Simulation summary

crystal & symmetry & theory & result \\
\hline
BiKP4O12 & P21/c, #14 & r²SCAN & 3p-projected electron count per P site in the occupied bands 1.1; normalized first moment of the occupied P 3p projected density of states about the VBM -5.70 eV; 2p-projected electron count per O site in the occupied bands 5.0; normalized first moment of the occupied O 2p projected density of states about the VBM -2.95 eV \\
HfK$_{2}$BrI$_{5}$ & I4mm, #107 & PET-MAD-S 1.6 (machine-learned potential) & lowest q = 0 optical phonon frequency ν$_{opt}$ (minus sign if imaginary) -37.50 cm⁻¹ \\